DFT results

Within r2SCAN+rVV10, I4/mcm Hf2Si(211) on R-3m PtCoO2(01-12) is found to have a work of separation of 3.86 J m-2, a d_min (film–substrate) of 1.99 angstrom and a CPD of -0.75 eV.
Within r2SCAN+rVV10, NaHoSe2(10-11) (#166) (outermost layer a half-occupied layer of Na, subsurface Se) (remark: 4f levels left out) is found to have a mean of the two principal surface stresses (tension positive) of 0.2 N/m.
Within r2SCAN+rVV10, Rb2Ag2ThTe4 (#12) is found to have a number of electrons in occupied 4p states per Rb atom of 6.0, a band center ε_4p − E_VBM of occupied Rb states of -11.61 eV, a number of electrons in occupied 4d states per Ag atom of 9.9, a band center ε_4d − E_VBM of occupied Ag states of -4.11 eV, a number of electrons in occupied 6d states per Th atom of 2.4 and a number of electrons in occupied 5f states per Th atom of 0.6.
Within r2SCAN meta-GGA, ordered Ag2Si0.5Ge0.5STe2 (#8) (superlattice with 2/2 periodicity) is found to have a formation energy from the elements of -0.2 eV/atom.
Sn(NH2)2F2 (#12) was studied in r2SCAN+rVV10 shifted to the HSE06 gap, where its n (E ∥ c, λ = 589 nm) equals 1.62, its index of refraction for 589 nm light polarized perpendicular to the bc-plane equals 1.64 and its refractive index n along [010] at λ = 589 nm equals 1.74.
MnAu2Zn (#123) was studied in r2SCAN meta-GGA, where its atomic volume equals 16 Å3/atom.
Within r2SCAN meta-GGA, Sc4SnGeC (#63) is found to have a solar energy absorption of an opaque layer of 53 %, a fraction of daylight transmitted by a 10-nm-thick film of 26 %, a hyperbolic window width of 0.00 eV and an average interband ε₂ between 800 and 2500 nm of 19.
Lu2Fe12P7 (#174) was studied in r2SCAN meta-GGA, where its average Bader volume of Lu equals 12.9 Å³, its average Bader volume of Fe equals 10.5 Å³ and its average Bader volume of P equals 15.2 Å³.
Within r2SCAN+U, YbCo4O8 (C2/m) is found to have a number of electrons in occupied 5d states per Yb atom of 1.0, a band center ε_5d − E_VBM of occupied Yb states of -4.10 eV, a number of electrons in occupied 4f states per Yb atom of 13.1, a band center ε_4f − E_VBM of occupied Yb states of -1.91 eV, a number of electrons in occupied 3d states per Co atom of 7.1 and a band center ε_3d − E_VBM of occupied Co states of -2.64 eV.
An O monovacancy in cubic perovskite strontium metasilicate (in the growth limit that most favours this defect) was studied in r2SCAN with HSE06 band edges (remark: further charges may be stable), where its defect formation energy ΔH_D,q (q = +2, E_F = E_V) equals -5.16 eV, its defect formation energy ΔH_D,q (q = +1, E_F = E_V) equals -1.83 eV and its defect formation energy ΔH_D,q (q = 0, E_F = E_V) equals 1.75 eV.
In the lab, MgSiN2 (Pna21) shows a density of 3.12 g/cm³ (X-ray density, X-ray powder diffraction). Within r2SCAN meta-GGA, chalcopyrite magnesium silicon nitride (#122) is found to have a volumetric mass density of 3.16 g/cm^3, a signed distance to the hull of all other phases (positive above) of 33 meV per atom and an atomization energy per atom of 5.33 eV/atom.
O on As's site in B2AsP (P-4m2) was studied in r2SCAN with HSE06 band edges, where its 0–0 transition energy for hole capture starting from charge state -1 equals 1.36 eV, its reorganisation energy λ for hole capture by a centre of charge -1 equals 0.26 eV, its average phonon energy for hole capture in charge state -1 equals 51 meV, its lower bound on the electron–phonon coupling strength (Huang–Rhys S) for hole capture at defect charge -1 equals 5.2, its classical NMP hole-capture barrier (initial charge state -1) equals 1.14 eV and its emission peak energy for radiative hole capture in charge state -1 equals 1.10 eV.
Ti3InB (#221) was studied in r2SCAN meta-GGA, where its absolute value of eQV_zz/h at the indium nucleus equals 3.11 MHz, its highest NQR transition frequency for In equals 0.519 MHz and its V_zz at the B nucleus equals -0.03 ×10²¹ V/m².
ZrNi9Zn2 (R-3m) was studied in r2SCAN meta-GGA, where its number of electrons in occupied 4d states per Zr atom equals 3.1, its mean energy of the filled zirconium 4d states measured from the Fermi level equals -2.93 eV, its number of electrons in occupied 3d states per Ni atom equals 8.9, its mean energy of the filled nickel 3d states measured from the Fermi level equals -2.11 eV, its number of electrons in occupied 3d states per Zn atom equals 10 and its mean energy of the filled zinc 3d states measured from the Fermi level equals -7.29 eV.
Co2PtSe4 (Fd-3m) was studied in r2SCAN meta-GGA (remark: metallic, and in good metals electrons carry most of the heat), where its B/G equals 3.85, its longitudinal wave speed c_L equals 4.39 km s⁻¹, its transverse elastic wave velocity v_t equals 1.93 km s⁻¹, its average sound speed v_avg equals 2.18 km s⁻¹, its characteristic Debye temperature Θ equals 247 K and its amorphous limit of the lattice thermal conductivity equals 0.67 W m-1 K-1.
perovskite potassium nickel trifluoride (#221) (biaxial ε_∥ = +0.75%, (001) plane) was studied in SevenNet-l3i5 (machine-learned potential), where its atomic volume equals 14 Å3/atom.